First-principles data

r²SCAN+rVV10 predicts that Cm2Sb (I4/mmm, #139) has an average interband ε₂ between 800 and 2500 nm of 19.
r²SCAN predicts that TaV3Ga2 (C2/m, #12) has an average interband ε₂ between 800 and 2500 nm of 44.
r²SCAN gives ScNi2Al4 (Pnma, #62) an average interband ε₂ between 800 and 2500 nm of 36.
r²SCAN predicts that Hf2InB (R-3m, #166) has an average interband ε₂ between 800 and 2500 nm of 21.